First-principles data

At the MACE-MPA-0 (machine-learned potential) level, Sn2HfSe6 (C2/m) (remark: doubtful: it includes the strain energy of another functional's geometry) shows a formation energy of -0.64 eV per atom.
According to r2SCAN+rVV10, W3ReC3 (P3m1) has a formation energy of -0.14 eV per atom.
At the PBEsol level, SrCd2Sb2 (P-3m1) shows a formation energy of -0.50 eV per atom.
According to r2SCAN0, Al2Be2O5 (C2/m) has a formation energy of -3.20 eV per atom.